Computed values

When Zr substituting for Cd in wurtzite CdS (space group P63mc) (1 in 18) is calculated with LDA (remark: doubtful: the moment doesn't fit the electron count, so bands are partly filled on this k-mesh), the total spin moment per cell is 1.745 μB and the maximum atom-resolved spin moment is 0.975 μB.